Computed values

ZrPd6Au (space group No. 123) | r2SCAN | unscreened free-carrier plasma energy ħω_p 4.50 eV | smallest principal value of unscreened ħω_p 3.94 eV | lowest plasmon energy 8.81 eV | solar-weighted absorptance of an optically thick sample 40 % | visible transmittance T_vis at a film thickness of 10 nm 15 % | hyperbolic bandwidth 0.00 eV
HfTiNb2 (space group F-43m) | r2SCAN | unscreened free-carrier plasma energy ħω_p 5.79 eV | lowest plasmon energy 9.95 eV | plasmonic figure of merit −ε′/ε″ at 633 nm 0.32 | solar-weighted absorptance of an optically thick sample 37 % | visible transmittance T_vis at a film thickness of 10 nm 34 % | average imaginary part of the interband relative permittivity (800–2500 nm) 38
PtAuIn2 (space group P-3m1) | r2SCAN | unscreened free-carrier plasma energy ħω_p 7.28 eV | smallest principal value of unscreened ħω_p 5.37 eV | lowest plasmon energy 11.15 eV | plasmonic figure of merit −ε′/ε″ at 633 nm 1.0 | solar-weighted absorptance of an optically thick sample 30 % | visible transmittance T_vis at a film thickness of 10 nm 38 %
SrNi4Ge4 (space group No. 87) | r2SCAN | unscreened free-carrier plasma energy ħω_p 2.21 eV | smallest principal value of unscreened ħω_p 1.98 eV | lowest plasmon energy 14.90 eV | solar-weighted absorptance of an optically thick sample 47 % | visible transmittance T_vis at a film thickness of 10 nm 19 % | hyperbolic bandwidth 0.00 eV
Nb2Ru3Zn (space group Cmmm) | r2SCAN | unscreened free-carrier plasma energy ħω_p 3.28 eV | smallest principal value of unscreened ħω_p 2.68 eV | lowest plasmon energy 14.03 eV | solar-weighted absorptance of an optically thick sample 42 % | visible transmittance T_vis at a film thickness of 10 nm 10 % | hyperbolic bandwidth 0.00 eV
B2 MgAu (space group No. 221) | r2SCAN | unscreened free-carrier plasma energy ħω_p 9.00 eV | lowest plasmon energy 7.66 eV | plasmonic figure of merit −ε′/ε″ at 633 nm 2.3 | solar-weighted absorptance of an optically thick sample 14 % | visible transmittance T_vis at a film thickness of 10 nm 23 % | average imaginary part of the interband relative permittivity (800–2500 nm) 20
Sc2C (space group P-3m1) | r2SCAN | unscreened free-carrier plasma energy ħω_p 1.70 eV | smallest principal value of unscreened ħω_p 1.37 eV | lowest plasmon energy 12.55 eV | solar-weighted absorptance of an optically thick sample 62 % | visible transmittance T_vis at a film thickness of 10 nm 47 % | hyperbolic bandwidth 0.00 eV
TiNb6Pt (space group Amm2) | r2SCAN | unscreened free-carrier plasma energy ħω_p 5.09 eV | smallest principal value of unscreened ħω_p 4.72 eV | lowest plasmon energy 12.56 eV | plasmonic figure of merit −ε′/ε″ at 633 nm 0.51 | solar-weighted absorptance of an optically thick sample 30 % | visible transmittance T_vis at a film thickness of 10 nm 18 %
La3Au4Si4 (space group Immm) | r2SCAN | unscreened free-carrier plasma energy ħω_p 2.98 eV | smallest principal value of unscreened ħω_p 1.97 eV | lowest plasmon energy 13.04 eV | solar-weighted absorptance of an optically thick sample 49 % | visible transmittance T_vis at a film thickness of 10 nm 29 % | hyperbolic bandwidth 0.00 eV
YPdZn4 (space group Cmcm) | r2SCAN | unscreened free-carrier plasma energy ħω_p 4.97 eV | smallest principal value of unscreened ħω_p 4.18 eV | lowest plasmon energy 12.99 eV | plasmonic figure of merit −ε′/ε″ at 633 nm 1.1 | solar-weighted absorptance of an optically thick sample 27 % | visible transmittance T_vis at a film thickness of 10 nm 31 %
Cr3Mn (space group P4/mmm) | r2SCAN | unscreened free-carrier plasma energy ħω_p 3.63 eV | smallest principal value of unscreened ħω_p 3.23 eV | lowest plasmon energy 15.58 eV | solar-weighted absorptance of an optically thick sample 51 % | visible transmittance T_vis at a film thickness of 10 nm 30 % | hyperbolic bandwidth 0.00 eV
Nb2PdSe4S2 (space group C2/m) | r2SCAN+rVV10 | unscreened free-carrier plasma energy ħω_p 2.07 eV | smallest principal value of unscreened ħω_p 0.46 eV | lowest plasmon energy 20.66 eV | solar-weighted absorptance of an optically thick sample 62 % | visible transmittance T_vis at a film thickness of 10 nm 38 % | hyperbolic bandwidth 0.06 eV
RuRhIn2 (space group No. 123) | r2SCAN | unscreened free-carrier plasma energy ħω_p 4.92 eV | smallest principal value of unscreened ħω_p 4.73 eV | lowest plasmon energy 12.65 eV | solar-weighted absorptance of an optically thick sample 46 % | visible transmittance T_vis at a film thickness of 10 nm 30 % | hyperbolic bandwidth 0.00 eV
HoNi4Au (space group No. 216) | r2SCAN | unscreened free-carrier plasma energy ħω_p 3.27 eV | plasmonic figure of merit −ε′/ε″ at 633 nm 0.41 | solar-weighted absorptance of an optically thick sample 36 % | visible transmittance T_vis at a film thickness of 10 nm 22 % | average imaginary part of the interband relative permittivity (800–2500 nm) 48
MgAu5Ga (space group No. 123) | r2SCAN | unscreened free-carrier plasma energy ħω_p 7.97 eV | smallest principal value of unscreened ħω_p 7.25 eV | plasmonic figure of merit −ε′/ε″ at 633 nm 2.0 | solar-weighted absorptance of an optically thick sample 19 % | visible transmittance T_vis at a film thickness of 10 nm 40 % | hyperbolic bandwidth 0.00 eV
LaAgAs (space group No. 194) | r2SCAN | unscreened free-carrier plasma energy ħω_p 3.12 eV | smallest principal value of unscreened ħω_p 2.53 eV | lowest plasmon energy 12.63 eV | solar-weighted absorptance of an optically thick sample 58 % | visible transmittance T_vis at a film thickness of 10 nm 30 % | hyperbolic bandwidth 0.00 eV